Computed values

Calculations on Ti6C5O (C2/m, No. 12) with DFT-r2SCAN yield an average Bader charge of Ti of 1.80 e, an average Bader charge of C of -1.88 e and an average Bader charge of O of -1.42 e. With DFT-r2SCAN, we obtain for Al2Ge2O7 (C2/m, No. 12) an average Bader charge of Al of 2.59 e, an average Bader charge of Ge of 2.57 e and an average Bader charge of O of -1.48 e.